Computed values

PdAsS [Pmn21] by r²SCAN -> ΔE$_{hull}$ 26 meV atom⁻¹, crystal binding energy relative to isolated atoms 3.69 eV atom⁻¹, Fermi-level density of states 0.55 per eV per atom, γ$_{band}$ 3.90 mJ/(mol K²), ρ$_{calc}$ 6.40 g/cm3